Computed values

We ran DFT-r2SCAN on amorphous HfSiO4 covered by crystalline Ir3Al (remark: a learned potential made the glass) and found that its workfunction of the detached gate metal is 4.977 eV and its ideal work of separation with unrelaxed surfaces is 1.551 J/m2. When crystalline Ru3Be on amorphous Al2O3 with 4.5 O/nm² between them is calculated with DFT-r2SCAN (remark: a learned potential made the glass), the workfunction of the detached gate metal is 5.481 eV and the ideal work of separation with unrelaxed surfaces is 2.093 J/m2. We ran DFT-r2SCAN on amorphous ZrO2 covered by largely disordered Y3Pt (remark: a learned potential made the glass) and found that its workfunction of the detached gate metal is 2.997 eV and its ideal work of separation with unrelaxed surfaces is 4.509 J/m2. When amorphous Al2O3 covered by Bi3Zr is calculated with DFT-r2SCAN (remark: a learned potential made the glass), the workfunction of the detached gate metal is 4.035 eV and the ideal work of separation with unrelaxed surfaces is 0.446 J/m2. We ran DFT-r2SCAN on amorphous Al2O3 covered by largely disordered Au3Al, with 4.5 interfacial O atoms per nm² (remark: a learned potential made the glass) and found that its workfunction of the detached gate metal is 5.641 eV. When amorphous HfO2 covered by IrRh is calculated with DFT-r2SCAN (remark: a learned potential made the glass), the workfunction of the detached gate metal is 4.79 eV and the ideal work of separation with unrelaxed surfaces is 1.75 J/m2.